Computed values

Q: What does r2SCAN+rVV10 give for Ba₂RhP [#160]?
A: The Ba 5p electron count per atom (filled states) is 6.0, the mean energy of the filled barium 5p states measured from the Fermi level is -13.94 eV, the Rh 4d electron count per atom (filled states) is 8.7, the mean energy of the filled rhodium 4d states measured from the Fermi level is -2.18 eV, the P 3p electron count per atom (filled states) is 4.3 and the mean energy of the filled phosphorus 3p states measured from the Fermi level is -3.15 eV.

Task: estimate the r²SCAN result for Co₂Ni₃P₃ [#119].
Answer: volumetric mass density 6.48 g/cm³, E_compound − E_competing phases 37 meV per atom, cohesive energy 4.67 eV/atom and electronic density of states at the Fermi level N(E_F) 0.57 per eV per atom

Q: What does r2SCAN+U give for Ba2CaCuMn2F14 [C2/c]?
A: The ratio of bulk modulus to shear modulus is 2.07, the longitudinal wave speed c_L is 4.63 km/s, the transverse sound velocity is 2.51 km/s, the mean sound velocity v_m is 2.80 km/s, the Debye temp. is 348 K and the minimum lattice thermal conductivity is 0.94 W m-1 K-1.

Task: estimate the r²SCAN result for Co₂NiRh₅ [#139].
Answer: shortest Co–Rh distance 2.62 Å, shortest Ni–Rh distance 2.62 Å and d_NN(Rh–Rh) 2.62 Å